DFT results

Sn₂Co₂Hf₇ [Imm2], Mössbauer hyperfine parameters of 119Sn
functional: DFT-r2SCAN
mean isomer shift δ with respect to CaSnO₃ or SnO₂: 1.86 mm/s